BaSr₃Cl₄Br₄ in I4mm, #107
functional: DFT (r2SCAN)
cell volume V: 774.4 Å³
number of formula units Z: 2

CrTiHfN3 in P3m1
functional: DFT-PBE
cell volume V: 60.26 Å³
number of atoms in the cell: 6

LaAg₄ZnAl₂ in R3̄m, #166
functional: DFT (r2SCAN)
cell volume V (hexagonal axes): 470.2 Å³
number of atoms in the cell: 24
volume per atom: 19.59 Å³

CdAsS₃ in C2/m, #12
functional: r2SCAN+rVV10
cell volume V: 460.0 Å³
number of atoms in the cell: 20